DFT results

| Compound | Symmetry | Method | Remark | Result |
|---|---|---|---|---|
| non-crystalline Si–B–Y–O–N (29.5 at.% Si, 8.7 at.% B, 3.3 at.% Y, 21 at.% O and 37.4 at.% N) | - | DFT-r2SCAN | a learned potential made the glass | static k value 7.486 |
| Sr3CoMn2O9 | C2/m | r2SCAN+U | - | density of states at the Fermi level 0.25 per eV per atom |
| FePd₅S | P4/mmm, #123 | r2SCAN + SOC | - | local orbital moment on Fe for spin quantisation along the c axis 0.060 μB |
| Bi₃ScTi₃O₁₂ | Pc, #7 | DFT-HSE06 | - | calculated band gap 3.82 eV |
| GdNbSiN₄ | Pnma, #62 | DFT-r2SCAN | - | volume 13.5 Å³ per atom |
| CoRh₆Pd | C2/m, #12 | DFT-r2SCAN | - | maximum integrated spin magnetization within an atomic sphere 2.27 μB |
| Ba₂AlTaO₆ | R-3m, #166 | DFT-r2SCAN | - | √⟨u²⟩ per Cartesian component for Ba at 298 K 0.079 Å; √⟨u²⟩ per Cartesian component for Al at 298 K 0.066 Å; √⟨u²⟩ per Cartesian component for Ta at 298 K 0.057 Å; √⟨u²⟩ per Cartesian component for O at 298 K 0.079 Å |
| Ti₅ZnGa₄ | P4/mmm, #123 | DFT-r2SCAN | - | main component V_zz of the EFG tensor at Zn -4.67 ×10²¹ V/m²; η_Q(Zn) 0.00; Zn NQCC (absolute value) 13.8 MHz; highest NQR transition frequency for Zn 4.14 MHz |